Computed values

r2SCAN+rVV10 run on C7H6ClN3 in P21/c finished: mean electron mass = 2.80 electron masses
r²SCAN run on Na4SrCl6 in Cmcm finished: mean electron mass = 0.51 electron masses
r2SCAN+U run on KFePdF6 in P312 finished: mean electron mass = 22.00 electron masses
r²SCAN run on orthorhombic YLu3S3O4 in Amm2, #38 finished: mean electron mass = 0.35 electron masses
r²SCAN run on Al3SbS4Se2 in Cm finished: mean electron mass = 1.37 electron masses
r²SCAN run on triclinic BaY3F11 in P-1, #2 finished: mean electron mass = 7.20 electron masses
r2SCAN+rVV10 run on tetragonal K4NaCuO2S in P4/mmm, #123 finished: mean electron mass = 0.70 electron masses
r²SCAN run on La2AcGaN4 in Cmcm finished: mean electron mass = 0.43 electron masses
r2SCAN+rVV10 run on C4HN5 in P21/c finished: mean electron mass = 2.70 electron masses
r2SCAN+rVV10 run on C13H14Br2Ti in C2/c finished: mean electron mass = 10.00 electron masses
r²SCAN run on trigonal Rb3YTa2O8 in P-3m1, #164 finished: mean electron mass = 0.51 electron masses
HSE06 run on Fr4K2ICl5 in P-3m1, at 6 GPa finished: mean electron mass = 0.39 electron masses
r²SCAN run on Sr5Cu2N4 in P4/ncc finished: mean electron mass = 0.68 electron masses
r2SCAN+rVV10 run on hexagonal molybdenum ditelluride in P6_3mc, #186 finished: mean electron mass = 0.68 electron masses
HSE06 run on tetragonal yttrium oxytelluride in I4/mmm, #139 finished: mean electron mass = 1.35 electron masses
r2SCAN+rVV10 run on tetragonal Rb3Ta2NCl10 in I4/mmm, #139 finished: mean electron mass = 1.90 electron masses
r2SCAN+rVV10 run on triclinic Hg3GeO4 in P1, #1 finished: mean electron mass = 0.62 electron masses
LDA run on orthorhombic Cd2Zn2S3Se in Amm2, #38 finished: mean electron mass = 0.11 electron masses
r²SCAN run on monoclinic Na3LaU2N6 in C2/m, #12 finished: mean electron mass = 5.50 electron masses
r2SCAN+rVV10 run on monoclinic LiTlZrSe3 in P2_1/m, #11 finished: mean electron mass = 1.10 electron masses
r²SCAN run on monoclinic Cd5BeS3Te3 in Cm, #8 finished: mean electron mass = 0.15 electron masses
r2SCAN+rVV10 run on tetragonal Au2MnGeS4 in I-4, #82 finished: mean electron mass = 0.15 electron masses
r2SCAN+U run on orthorhombic La3Ti4O12 in Pnma, #62 finished: mean electron mass = 2.50 electron masses
r²SCAN run on monoclinic Li6Hf2O7 in C2/c, #15 finished: mean electron mass = 0.93 electron masses
r²SCAN run on Ba5Ta4O15 in P-3m1 finished: mean electron mass = 1.40 electron masses
rev-vdW-DF2 run on LiInSeS in I212121 finished: mean electron mass = 0.24 electron masses
r2SCAN+rVV10 run on monoclinic BiIn3S4 in Cc, #9 finished: mean electron mass = 0.25 electron masses
r2SCAN+rVV10 run on monoclinic C14H12O6S3 in C2/c, #15 finished: mean electron mass = 2.60 electron masses
r²SCAN run on monoclinic Rb2NaAl6F21 in C2, #5 finished: mean electron mass = 0.56 electron masses
r2SCAN+rVV10 run on CsAuBr6 in P-1 finished: mean electron mass = 1.30 electron masses
r2SCAN+rVV10 run on Ag2GeSe2S in Cmc21 finished: mean electron mass = 0.13 electron masses
PBEsol run on orthorhombic silver antimony sulfide in Pnma, #62 (remark: doubtful) finished: mean electron mass = 0.33 electron masses